DFT results

compound	symmetry	functional	remark	mixing energy relative to LaMoO4 and LaCrO4 in the C2/c structure [meV/atom]
La2CrMoO8	C2	DFT (PBEsol)	doubtful: the cell and its end members may not have kept one structure	-24.81